Within r2SCAN + SOC, Ba2Pd(PO4)2 (C2/m) (remark: The holes are so heavy that they may hop rather than move in bands, which the calculation assumes) is found to have a Seebeck coefficient α (undoped, direction of maximum σ, T = 900 K) of -474 μV/K, a Seebeck coefficient α without doping (second most conductive axis, T = 900 K) of 162 μV/K and a thermopower S at 900 K (undoped, direction of third-highest electrical conductivity) of 107 μV/K.

TaRu7 (P-6m2) was studied in DFT (r2SCAN), where its median phonon energy weighted by contribution to the resistivity at 77 K equals 19 meV.